We ran r²SCAN on CsNbWO6 (Imma) and found that its cell volume V (36 atoms) is 562.3 Å³. When ZrV4W (F-43m) is calculated with TM, the cell volume V is 363.6 Å³, the number of atoms in the cell is 24 and the volume per atom is 15.15 Å³. When Eu2AlTaO6 (R-3) is calculated with GGA-PBE, the cell volume V (hexagonal axes, Z = 3) is 360.0 Å³. When L10 NiPd is calculated with r²SCAN, the cell volume V (Z = 1) is 25.85 Å³ and the volume per atom is 12.92 Å³. We ran r²SCAN on Cl2CrP2Si2 (Cm) and found that its cell volume V (14 atoms) is 312.3 Å³. We ran PET-MAD-S 1.6 (machine-learned potential) on CdCu2GeSSe3 (Cm) and found that its cell volume V is 355.9 Å³ and its number of formula units Z is 2. We ran BLYP on CsErZnSe3 (Cmcm) and found that its cell volume V (Z = 4) is 794.6 Å³. We ran HSE on CGaHf2 (R-3m) and found that its cell volume V (hexagonal axes) is 195.1 Å³ and its number of atoms in the cell is 12.